LiSrIn (space group Pnma) was studied in DFT (PBE), where its volume of the conventional unit cell equals 340.7 Å³, its number of atoms in the cell equals 12 and its volume per atom equals 28.39 Å³. NaFe2O3 (space group P-1) was studied in DFT (r2SCAN), where its volume of the conventional unit cell equals 124.1 Å³, its number of atoms in the cell equals 12 and its volume per atom equals 10.34 Å³. Within r²SCAN+U, NiOsO3(OH) (space group P2_1) is found to have a volume of the conventional unit cell of 129.5 Å³ and a number of atoms in the cell of 14. InThMo2N5 (space group Pm) was studied in DFT (r2SCAN), where its volume of the conventional unit cell equals 692.3 Å³ and its number of formula units Z equals 6. Al2BAs3 (space group P3m1) was studied in N12, where its volume of the conventional unit cell equals 116.0 Å³ and its number of formula units Z equals 1. Within rev-vdW-DF2, fluorite-type PtSn2 (space group Fm-3m) is found to have a volume of the conventional unit cell (Z = 4) of 287.2 Å³ and a volume per atom of 23.94 Å³. SnNb2CGe2 (space group I-4m2) was studied in PET-OMAD-S (machine-learned potential), where its volume of the conventional unit cell (12 atoms) equals 239.0 Å³. Within hybrid DFT (HSE06), SrCa5O6 (space group C2/m) is found to have a volume of the conventional unit cell (Z = 2) of 344.7 Å³ and a volume per atom of 14.36 Å³. InAlSi2O6 (space group I41/a) was studied in DFT (r2SCAN), where its volume of the conventional unit cell equals 2450 Å³, its number of formula units Z equals 16 and its volume per atom equals 15.31 Å³. GeSi3 (space group R3m) was studied in DFT (PBE), where its volume of the conventional unit cell (hexagonal axes) equals 255.3 Å³ and its number of formula units Z equals 3. InAlHfO5 (space group P2/m) was studied in r²SCAN+rVV10, where its volume of the conventional unit cell (Z = 8) equals 809.6 Å³. Be2ReO(OH)N2 (space group Pmn21) was studied in r²SCAN+rVV10, where its volume of the conventional unit cell (Z = 2) equals 125.6 Å³.